Simulation summary

DFT-PBEsol gives trigonal Cd₄Hg₂SeTe₅ in No. 156 an elastic constant C44 of 11.24 GPa, a Poisson's ratio (Hill) of 0.358, a polycrystalline P-wave velocity of 3.033 km/s, a transverse elastic wave velocity in the polycrystal of 1.427 km/s and a Debye temperature from elastic wave velocities of 148.6 K.
PET-OMat-S (machine-learned potential) predicts that rhombohedral CrMn₃V₂ in No. 166 has an elastic constant C44 of 57.27 GPa, a Poisson's ratio (Hill) of 0.369, a polycrystalline P-wave velocity of 6.324 km/s, a transverse elastic wave velocity in the polycrystal of 2.885 km/s and a Debye temperature from elastic wave velocities of 423.0 K.
PET-MAD-S 1.6 (machine-learned potential) predicts that Sc2SbS in P-6m2 has an elastic constant C44 of 64.24 GPa, a Poisson's ratio (Hill) of 0.245, a polycrystalline P-wave velocity of 5.567 km/s, a transverse elastic wave velocity in the polycrystal of 3.236 km/s and a Debye temperature from elastic wave velocities of 382.3 K.
MACE-MPA-0+D3(BJ) (machine-learned potential) gives tetragonal Mg₅OSe₄ in No. 119 an elastic constant C44 of 18.38 GPa, a Poisson's ratio (Hill) of 0.326, a polycrystalline P-wave velocity of 4.868 km/s, a transverse elastic wave velocity in the polycrystal of 2.476 km/s and a Debye temperature from elastic wave velocities of 295.9 K.
PET-OMAD-S (machine-learned potential) predicts that 4H-silicon carbide has an elastic constant C44 of 148.3 GPa, a Poisson's ratio (Hill) of 0.175, a H_V (empirical estimate) of 26.71 GPa, a polycrystalline P-wave velocity of 11.81 km/s, a transverse elastic wave velocity in the polycrystal of 7.416 km/s and a Debye temperature from elastic wave velocities of 1115 K. In experiments on it, the C44 is 163 GPa (4H, 300 K), the Poisson's ratio is 0.14 (4H), the Knoop hardness is 23.9 GPa (4-layer polytype, ceramic, 300 g load, mixed 4H/6H, powder with 0.98 wt% O, 3.12 g/cm3), the longitudinal speed of sound is 13.5 km/s (4H) and the Debye temperature is 1300 K (4H, 300 K). In experiments on SiC (phase not stated), the transverse speed of sound is 7.27 km/s (approximate).
DFT-HSE06 predicts that cubic InNiRhZr in No. 216 has an elastic constant C44 of 70.46 GPa, a Poisson's ratio (Hill) of 0.404, a polycrystalline P-wave velocity of 4.737 km/s, a transverse elastic wave velocity in the polycrystal of 1.900 km/s and a Debye temperature from elastic wave velocities of 253.0 K.
MACE-MPA-0 (machine-learned potential) predicts that tetragonal AuPd₁₂Sn₃ in No. 123 has an elastic constant C44 of 66.97 GPa, a Poisson's ratio (Hill) of 0.342, a polycrystalline P-wave velocity of 4.268 km/s, a transverse elastic wave velocity in the polycrystal of 2.090 km/s and a Debye temperature from elastic wave velocities of 274.3 K.
PET-MAD-S 1.6 (machine-learned potential) gives hexagonal CuSnZr in No. 187 an elastic constant C44 of 69.17 GPa, a Poisson's ratio (Hill) of 0.282, a polycrystalline P-wave velocity of 4.745 km/s, a transverse elastic wave velocity in the polycrystal of 2.615 km/s and a Debye temperature from elastic wave velocities of 326.0 K.
PET-MAD-S 1.6 (machine-learned potential) gives HfNb3C2P2 in P3m1 an elastic constant C44 of 169.7 GPa, a Poisson's ratio (Hill) of 0.234, a polycrystalline P-wave velocity of 6.769 km/s, a transverse elastic wave velocity in the polycrystal of 3.988 km/s and a Debye temperature from elastic wave velocities of 546.2 K.
MACE-MPA-0 (machine-learned potential) gives tetragonal SrTe₃ in No. 113 an elastic constant C44 of 9.06 GPa, a Poisson's ratio (Hill) of 0.361, a polycrystalline P-wave velocity of 2.754 km/s, a transverse elastic wave velocity in the polycrystal of 1.286 km/s and a Debye temperature from elastic wave velocities of 132.3 K.
MACE-MPA-0 (machine-learned potential) predicts that In6GaSb7 in R3 has an elastic constant C44 of 16.12 GPa, a Poisson's ratio (Hill) of 0.307, a H_V (empirical estimate) of 2.814 GPa, a polycrystalline P-wave velocity of 3.506 km/s, a transverse elastic wave velocity in the polycrystal of 1.851 km/s and a Debye temperature from elastic wave velocities of 188.1 K.
PET-OMAD-S (machine-learned potential) predicts that TiCuAl4 in P3m1 has an elastic constant C44 of 39.36 GPa, a Poisson's ratio (Hill) of 0.318, a polycrystalline P-wave velocity of 5.897 km/s, a transverse elastic wave velocity in the polycrystal of 3.047 km/s and a Debye temperature from elastic wave velocities of 409.5 K.
PET-MAD-S 1.6+D3(BJ) (machine-learned potential) gives ZnMoN2 in P63/mmc an elastic constant C44 of 79.47 GPa, a Poisson's ratio (Hill) of 0.297, a polycrystalline P-wave velocity of 7.563 km/s, a transverse elastic wave velocity in the polycrystal of 4.066 km/s and a Debye temperature from elastic wave velocities of 635.5 K.
MACE-MPA-0 (machine-learned potential) predicts that tetragonal Bi₄Hf₅ in No. 87 has an elastic constant C44 of 38.00 GPa, a Poisson's ratio (Hill) of 0.275, a polycrystalline P-wave velocity of 2.677 km/s, a transverse elastic wave velocity in the polycrystal of 1.492 km/s and a Debye temperature from elastic wave velocities of 166.8 K.
PET-OMat-S (machine-learned potential) predicts that tetragonal FeMn₃Pt₄ in No. 123 (remark: not the ground state) has an elastic constant C44 of 90.19 GPa, a Poisson's ratio (Hill) of 0.303, a polycrystalline P-wave velocity of 4.322 km/s, a transverse elastic wave velocity in the polycrystal of 2.296 km/s and a Debye temperature from elastic wave velocities of 311.9 K.
SevenNet-l3i5 (machine-learned potential) gives trigonal Au₂BiSn in No. 156 an elastic constant C44 of 11.63 GPa, a Poisson's ratio (Hill) of 0.432, a polycrystalline P-wave velocity of 2.672 km/s, a transverse elastic wave velocity in the polycrystal of 0.925 km/s and a Debye temperature from elastic wave velocities of 106.8 K.
DFT-PBEsol predicts that V2C in P-3m1 (on the lattice of Ta2C) has an elastic constant C44 of 8.99 GPa.
MACE-MPA-0 (machine-learned potential) gives trigonal Cd₃Mn₃Se₄Te₂ in No. 156 (remark: not the ground state) an elastic constant C44 of 11.83 GPa, a Poisson's ratio (Hill) of 0.350, a polycrystalline P-wave velocity of 3.441 km/s, a transverse elastic wave velocity in the polycrystal of 1.655 km/s and a Debye temperature from elastic wave velocities of 177.5 K.
MACE-MPA-0 (machine-learned potential) predicts that BaIn2Ga2 in I4/mmm has an elastic constant C44 of 25.95 GPa, a Poisson's ratio (Hill) of 0.267, a polycrystalline P-wave velocity of 3.147 km/s, a transverse elastic wave velocity in the polycrystal of 1.774 km/s and a Debye temperature from elastic wave velocities of 196.6 K.
PET-OMat-S (machine-learned potential) predicts that BaSr2Cd in I4/mmm has an elastic constant C44 of 9.66 GPa, a Poisson's ratio (Hill) of 0.230, a polycrystalline P-wave velocity of 2.576 km/s, a transverse elastic wave velocity in the polycrystal of 1.525 km/s and a Debye temperature from elastic wave velocities of 139.1 K.
PET-OMat-S (machine-learned potential) gives rhombohedral Pd₄W in No. 166 an elastic constant C44 of 54.86 GPa, a Poisson's ratio (Hill) of 0.365, a polycrystalline P-wave velocity of 4.435 km/s, a transverse elastic wave velocity in the polycrystal of 2.043 km/s and a Debye temperature from elastic wave velocities of 275.4 K.
SevenNet-0 (machine-learned potential) predicts that orthorhombic OsSn₂ in No. 69 has an elastic constant C44 of 11.18 GPa, a max. Γ phonon freq. (computed cell) of 171.3 cm-1, a Poisson's ratio (Hill) of 0.412, a polycrystalline P-wave velocity of 3.512 km/s, a transverse elastic wave velocity in the polycrystal of 1.359 km/s and a Debye temperature from elastic wave velocities of 167.8 K.
PET-MAD-S 1.6 (machine-learned potential) predicts that tetragonal Nb₆PdW in No. 139 has an elastic constant C44 of 44.48 GPa, a Poisson's ratio (Hill) of 0.354, a polycrystalline P-wave velocity of 4.616 km/s, a transverse elastic wave velocity in the polycrystal of 2.192 km/s and a Debye temperature from elastic wave velocities of 283.2 K.
PET-OMat-S (machine-learned potential) predicts that rhombohedral Al₃PtRu₄Ti₂ in No. 160 has an elastic constant C44 of 113.2 GPa, a Poisson's ratio (Hill) of 0.276, a polycrystalline P-wave velocity of 6.167 km/s, a transverse elastic wave velocity in the polycrystal of 3.430 km/s and a Debye temperature from elastic wave velocities of 470.7 K.
DFT-PBEsol gives ScMnNi4 in F-43m an elastic constant C44 of 94.26 GPa, a maximum site-projected spin moment of 3.797 μ_B, a Poisson's ratio (Hill) of 0.293, a polycrystalline P-wave velocity of 6.126 km/s, a transverse elastic wave velocity in the polycrystal of 3.312 km/s and a Debye temperature from elastic wave velocities of 475.6 K.
PET-MAD-S 1.6 (machine-learned potential) predicts that tetragonal GeRh₂Zn in No. 123 has an elastic constant C44 of 77.97 GPa, a Poisson's ratio (Hill) of 0.323, a polycrystalline P-wave velocity of 4.949 km/s, a transverse elastic wave velocity in the polycrystal of 2.529 km/s and a Debye temperature from elastic wave velocities of 353.7 K.
PET-OMat-S (machine-learned potential) predicts that tetragonal AlCa₅Mg₄ in No. 123 has an elastic constant C44 of 27.22 GPa and a Poisson's ratio (Hill) of 0.269.
MACE-MPA-0 (machine-learned potential) gives tetragonal GaNi₅P in No. 123 (on the lattice of Pd5GaP) an elastic constant C44 of 21.33 GPa, a Poisson's ratio (Hill) of 0.096, a polycrystalline P-wave velocity of 2.779 km/s, a transverse elastic wave velocity in the polycrystal of 1.857 km/s and a Debye temperature from elastic wave velocities of 244.2 K.
DFT (LDA) predicts that cubic NbRhSi in No. 216 has an elastic constant C44 of 102.9 GPa, a Poisson's ratio (Hill) of 0.325, a polycrystalline P-wave velocity of 6.540 km/s, a transverse elastic wave velocity in the polycrystal of 3.332 km/s and a Debye temperature from elastic wave velocities of 438.1 K.
PET-OMAD-S (machine-learned potential) gives tetragonal palladium oxide an elastic constant C44 of 28.81 GPa, a Poisson's ratio (Hill) of 0.405, a polycrystalline P-wave velocity of 5.064 km/s, a transverse elastic wave velocity in the polycrystal of 2.026 km/s and a Debye temperature from elastic wave velocities of 295.8 K.
SevenNet-0 (machine-learned potential) gives rhombohedral FeMn₃Ti₂ in No. 166 an elastic constant C44 of 38.06 GPa, a Poisson's ratio (Hill) of 0.390, a polycrystalline P-wave velocity of 5.632 km/s, a transverse elastic wave velocity in the polycrystal of 2.394 km/s and a Debye temperature from elastic wave velocities of 346.6 K.
MACE-MPA-0 (machine-learned potential) gives tetragonal Ca₃LaPd₄ in No. 123 an elastic constant C44 of 20.35 GPa, a Poisson's ratio (Hill) of 0.330, a polycrystalline P-wave velocity of 3.672 km/s, a transverse elastic wave velocity in the polycrystal of 1.849 km/s and a Debye temperature from elastic wave velocities of 217.6 K.